Calculated properties

r2SCAN run on Zr2GaC (P63/mmc), dilute Ge solute finished: heat of solution of germanium on the carbon sublattice = 1.28 eV, solution energy of Ge on the C site at saturation = 2.66 eV, volume change per Ge atom substituting for C = 15.2 Å3